When InAu14Ge [No. 38] is calculated with DFT-r2SCAN, the DOS at the Fermi level (SOC included) is 0.27 per eV per atom. When La5AuAl19 [I4mm] is calculated with DFT-r2SCAN, the density of states at the Fermi level is 0.51 per eV per atom. When the Bi3Sr6O (131) surface [No. 36] is calculated with r2SCAN+rVV10, the surface formation energy is 0.5 J/m2. When Sn6Fe6Zr [No. 191] is calculated with DFT-r2SCAN, the real part of the dielectric function at 633 nm is 7.4 and the imaginary part of the dielectric function at 633 nm is 26. We ran EAM (force field) on MoTa5 [No. 164] and found that its volume is 18 Å3/atom. When Sb_{Ba} in BaSb2Se4 [No. 14] (Wyck. 4e, frac. coords [0.34, 0.7, 0.9]) is calculated with r2SCAN+rVV10 with HSE06 band edges (remark: further charges may be stable), the unpaired-spin count for q = +1 is 0.00 and the unpaired-spin count for q = 0 is 1. We ran DFT-r2SCAN on Co9S8 [No. 225] and found that its real part of the dielectric function at 633 nm is 7.0 and its imaginary part of the dielectric function at 633 nm is 28. When Ir2Ge3 [No. 15] is calculated with DFT-r2SCAN, the heat of formation is -0.3 eV atom⁻¹.